DFT results

With DFT-HSE06, we obtain for CaScAlSiO<sub>6</sub> in C2 a theoretical band gap of 6.71 eV.